Simulation summary

Formula & Symmetry & Method & n(0) & Optical permittivity ε$_{opt}$ & Real refractive index (589 nm) & Birefringence in the long-wavelength limit & Birefringence at a wavelength of 589 nm & Absorption threshold for vertical transitions at α = 1 μm⁻¹ [eV] \\
\hline
MnPt2O6 & P-31m & r2SCAN shifted to the HSE06 gap & 3.39 & 11.5 & 3.53 & 0.090 & 0.549 & 1.35 \\